DFT results

TlNbV2O8 (space group Pc), wavelength: 1064 | crystal optics for second-harmonic generation (r2SCAN's bands, shifted to HSE06's gap) | SHG walk-off angle (best PM direction, 1064 nm fundamental): 7.4 deg | Δn(1064 nm): 0.234 | shortest phase-matching SHG output wavelength: 366 nm